First-principles data

Within optB88-vdW, Al$_{4}$Ga$_{3}$PdCa$_{2}$ (P-4m2) is found to have a cell volume (10 atoms) of 199.6 Å³.

Within r2SCAN meta-GGA, Sn$_{2}$Tl$_{4}$Na$_{2}$Cs$_{3}$ (Immm) is found to have a cell volume of 1639 Å³, a number of formula units Z of 4 and a volume per atom of 37.24 Å³.

Hg2SiTe4 (I-4) was studied in r2SCAN+rVV10, where its cell volume equals 448.7 Å³ and its number of atoms in the cell equals 14.

GaPtSi (P4/nmm) was studied in r2SCAN meta-GGA, where its cell volume (6 atoms) equals 99.80 Å³.

SnPb$_{2}$S$_{2}$Se (Imm2) was studied in MACE-MPA-0 (machine-learned potential), where its cell volume (12 atoms) equals 331.7 Å³.

SnTi$_{3}$ (I4/mmm) was studied in CHGNet 0.3.0 (machine-learned potential), where its cell volume equals 144.0 Å³, its number of formula units Z equals 2 and its volume per atom equals 18.00 Å³.

Within r2SCAN+rVV10, lanthanum metaborate (R-3c) is found to have a cell volume (hexagonal axes) of 687.0 Å³ and a number of atoms in the cell of 60.

Within PET-OMAD-S (machine-learned potential), CaLaAl2Si2 (P-3m1) is found to have a cell volume (Z = 1) of 131.6 Å³.

Within rev-vdW-DF2, SiZrN$_{2}$ (P4/mmm) is found to have a cell volume (4 atoms) of 45.75 Å³ and a volume per atom of 11.44 Å³.

Within HSE06 hybrid DFT, thallium antimony telluride (R3m) is found to have a cell volume (hexagonal axes) of 413.7 Å³ and a number of formula units Z of 3.

Within MACE-MPA-0 (machine-learned potential), ZrHf3O8 (C2/m) is found to have a cell volume of 309.2 Å³ and a number of atoms in the cell of 24.

Within r2SCAN meta-GGA, Ru$_{3}$MnSi$_{4}$ (P1) is found to have a cell volume (16 atoms) of 207.2 Å³ and a volume per atom of 12.95 Å³.

Within SOGGA11, trimanganese silicide (R-3m) is found to have a cell volume (hexagonal axes, 12 atoms) of 145.7 Å³.

Within r2SCAN+D3(BJ), Bi$_{2}$AlGa (P6$_{3}$mc) is found to have a cell volume of 238.8 Å³ and a number of formula units Z of 2.

CdI2-type hafnium ditelluride was studied in vdW-DF-cx, where its cell volume (3 atoms) equals 86.70 Å³.

Within DFT (PBEsol), ZnMg$_{6}$Se$_{3}$Te$_{4}$ (R3m) is found to have a cell volume (hexagonal axes) of 1235 Å³ and a number of atoms in the cell of 42.

AlTi4N5 (P3m1) was studied in r2SCAN meta-GGA, where its cell volume (70 atoms) equals 676.9 Å³.

Within r2SCAN meta-GGA, Sc3Al5Ir4Co2Ni2 (Pm) is found to have a cell volume of 224.0 Å³ and a number of formula units Z of 1.

CaMn4P12 (Im-3) was studied in r2SCAN meta-GGA, where its cell volume equals 504.9 Å³ and its number of formula units Z equals 2.

Within rev-vdW-DF2, PdGaGeIrTe$_{2}$ (Pca2$_{1}$) is found to have a cell volume (Z = 4) of 492.7 Å³.

Within r2SCAN meta-GGA, Zn$_{3}$Au$_{2}$Cu (P4/mmm) is found to have a cell volume of 87.45 Å³, a number of formula units Z of 1 and a volume per atom of 14.57 Å³.

Within MACE-MPA-0 (machine-learned potential), Pt$_{3}$Nb (Pm-3m) is found to have a cell volume (Z = 1) of 63.92 Å³ and a volume per atom of 15.98 Å³.

RuNi (Pm-3m) was studied in DFT-LDA, where its cell volume (2 atoms) equals 23.25 Å³ and its volume per atom equals 11.62 Å³.

Within DFT (PBEsol), Ga$_{2}$AuAg$_{7}$Sb (Cm) is found to have a cell volume (Z = 2) of 378.9 Å³.